| Crystal | Symmetry | Method | Result |
|---|---|---|---|
| Al$_7$Cu$_2$YCa$_2$ | R$\bar{3}$m, rhombohedral | r²SCAN | orbital-resolved DOS at E$_F$ for Ca 3d (eV⁻¹ per Ca atom) 0.42; orbital-resolved DOS at E$_F$ for Y 4d (eV⁻¹ per Y atom) 0.66; orbital-resolved DOS at E$_F$ for Cu 3d (eV⁻¹ per Cu atom) 0.070; orbital-resolved DOS at E$_F$ for Al 3p (eV⁻¹ per Al atom) 0.27 |
| InZn$_2$RhSc$_4$ | R$\bar{3}$m, rhombohedral | r²SCAN | orbital-resolved DOS at E$_F$ for Sc 3d (eV⁻¹ per Sc atom) 0.77; orbital-resolved DOS at E$_F$ for Rh 4d (eV⁻¹ per Rh atom) 0.27; orbital-resolved DOS at E$_F$ for Zn 3d (eV⁻¹ per Zn atom) 0.014; orbital-resolved DOS at E$_F$ for In 5s (eV⁻¹ per In atom) 0.011; orbital-resolved DOS at E$_F$ for In 5p (eV⁻¹ per In atom) 0.26 |